[r2SCAN] Y3Pt2Al9 intermetallic [Immm, no. 71]: ε2 at 0.5 eV excluding the intraband (Drude) term = 40, ε2 at 0.75 eV excluding the intraband (Drude) term = 26, ε2 at 1 eV excluding the intraband (Drude) term = 27, ε2 at 1.25 eV excluding the intraband (Drude) term = 27, ε2 at 1.5 eV excluding the intraband (Drude) term = 26, ε2 at 2 eV excluding the intraband (Drude) term = 23
[r2SCAN] Rh4Ca2GeP3 [P-4m2, no. 115]: ε2 at 3 eV excluding the intraband (Drude) term = 8.2, ε2 at 5 eV excluding the intraband (Drude) term = 6.6
[r2SCAN] SrAgZn2In intermetallic [Imm2, no. 44]: ε2 at 3 eV excluding the intraband (Drude) term = 6.5, ε2 at 5 eV excluding the intraband (Drude) term = 4.0
[r2SCAN] LaPdPtGa [P-6m2]: ε2 at 3 eV excluding the intraband (Drude) term = 11, ε2 at 5 eV excluding the intraband (Drude) term = 7.8